DFT results

crystal & symmetry & theory & remark & result \\
\hline
HP-Bi$_2$O$_3$ & P31c & DFT (r2SCAN) & signs depend on the cell's orientation & ionic Pockels tensor component r$_{33}$^ion 7.52 pm/V; ionic Pockels tensor component r$_{51}$^ion -2.39 pm/V; ionic Pockels tensor component r$_{13}$^ion -1.56 pm/V; ionic Pockels tensor component r$_{11}$^ion 1.01 pm/V \\
Sc$_2$ZrN & Immm & DFT (r2SCAN) & - & lattice parameter along the a axis 3.283 Å; b 4.475 Å; c 9.997 Å; calculated density 4.412 g/cm^3; mean NN distance 2.237 Å \\